First-principles data

Q: What does r²SCAN give for Nb at infinite dilution in TiAl3 (I4/mmm) (remark: it replaces Ti; with a chemical potential of -1.75 eV for the replaced atom)?
A: The heat of solution from its element is -1.90 eV.

Q: What does r²SCAN give for Cu at infinite dilution in bcc Mo (remark: it replaces Mo)?
A: The heat of solution from its element is 1.12 eV, the heat of solution at saturation is 1.12 eV, the change of volume is -3.2 Å³ per solute atom and the strongest binding with a neighbouring vacancy is 0.17 eV.

Task: estimate the r²SCAN result for Al at infinite dilution in SrMg4Sn2 (P4_2/mnm) (remark: it replaces Sn; with a chemical potential of -0.78 eV for the replaced atom).
Answer: heat of solution from its element 0.28 eV

Task: estimate the r²SCAN result for Ta at infinite dilution in MnFeGe (P-3m1) (remark: it replaces Mn; with a chemical potential of -0.34 eV for the replaced atom).
Answer: heat of solution from its element -0.33 eV

Q: What does r²SCAN give for Cu at infinite dilution in FePd2Se2 (Ibam) (remark: it replaces Fe; with a chemical potential of -0.19 eV for the replaced atom)?
A: The heat of solution from its element is 0.22 eV.

Task: estimate the r²SCAN result for Sr at infinite dilution in C38-type MnAlGe (remark: it replaces Al; with a chemical potential of -0.34 eV for the replaced atom).
Answer: heat of solution from its element 1.37 eV